Calculated properties

| formula | space group | functional | remark | result |
|---|---|---|---|---|
| Na1 P1 Sr1 | P4/nmm, #129 | r²SCAN | - | volume of the conventional unit cell (6 atoms) 196.8 Å³ |
| Hg2 Mg2 S1 Se3 | R3m, #160 | PET-OMAD-S (machine-learned potential) | - | unit cell volume (hexagonal axes) 636.8 Å³; number of formula units Z 3; volume per atom 26.53 Å³ |
| Ta4 Ti1 W5 | P4/mmm, #123 | PET-OMAD-S (machine-learned potential) | - | unit-cell volume (Z = 1) 163.3 Å³ |
| hafnium silicate | F4̄3m, #216 | PBE | - | unit-cell volume (Z = 4) 564.2 Å³; volume per atom 23.51 Å³ |
| I8 In2 K1 Li1 | P3̄, #147 | r²SCAN+rVV10 | - | cell volume V 488.9 Å³; number of formula units Z 1; volume per atom 40.74 Å³ |
| Bi1 H3 | Ama2, #40 | LDA | doubtful: it relaxed to a cell whose proportions differ from the given one's by over 8% | volume of the conventional unit cell (16 atoms) 250.7 Å³ |
| Al2 As1 B2 N3 | Pmm2, #25 | r²SCAN+rVV10 | - | cell volume V (8 atoms) 111.0 Å³; volume per atom 13.88 Å³ |
| Hf2 S2 Se4 Zr1 | P3m1, #156 | SCAN+rVV10 | - | cell volume V (9 atoms) 218.9 Å³ |
| UNi5 | F-43m | PET-OMat-S (machine-learned potential) | - | unit-cell volume 308.4 Å³; number of formula units Z 4; volume per atom 12.85 Å³ |
| Ge1 Ni3 Se4 | I4̄2m, #121 | MACE-MPA-0 (machine-learned potential) | - | unit-cell volume 316.5 Å³; number of atoms in the cell 16; volume per atom 19.78 Å³ |
| SiO2 | I41/amd | r²SCAN | - | conventional cell volume 102.6 Å³; number of formula units Z 4 |
| C6Cl2N2S4 | P21/c | r²SCAN+D3(BJ)-ATM | - | cell volume 471.4 Å³; number of formula units Z 2 |
| Fe2 Ni7 Pt2 | C2/m, #12 | r²SCAN | - | volume of the conventional unit cell 259.1 Å³; number of atoms in the cell 22 |
| Al2 C2 N3 V3 | R3m, #160 | r²SCAN | - | volume of the conventional unit cell (hexagonal axes, 30 atoms) 260.6 Å³ |
| Fe2IrO6 | Pnnm | r²SCAN+U | - | cell volume V (18 atoms) 200.7 Å³ |
| ScSiSe3 | P-31m | r²SCAN+D3(BJ)+SOC | - | unit cell volume (Z = 2) 242.6 Å³ |
| potassium tetrafluoropalladate(II) | P4/mmm, #123 | PET-MAD-S 1.6 (machine-learned potential) | - | unit-cell volume (7 atoms) 126.6 Å³ |
| Ag1 Au1 Zr6 | I4/mmm, #139 | PBEsol | - | cell volume V 332.8 Å³; number of atoms in the cell 16 |
| Pt1 Rh1 | R3̄m, #166 | SevenNet-l3i5 (machine-learned potential) | - | volume of the conventional unit cell (hexagonal axes) 89.97 Å³; number of formula units Z 3 |
| S2 Se4 Ta1 Te2 W3 | P3m1, #156 | r²SCAN+D3(BJ) | - | unit-cell volume (24 atoms) 512.8 Å³ |
| As2 Ca1 Cu2 | P4/nmm, #129 | r²SCAN | - | cell volume (Z = 2) 176.0 Å³ |
| Cs1 N36 Si18 Ta6 W3 | P6̄m2, #187 | r²SCAN | - | volume of the unit cell 872.3 Å³; number of atoms in the cell 64 |
| CsCl-type calcium telluride | - | r²SCAN | - | unit cell volume 60.18 Å³; number of formula units Z 1 |
| Bi1 Sb1 Se1 Te2 | C2, #5 | SevenNet-l3i5 (machine-learned potential) | doubtful: it relaxed to a cell whose proportions differ from the given one's by over 8% | cell volume (Z = 4) 698.3 Å³ |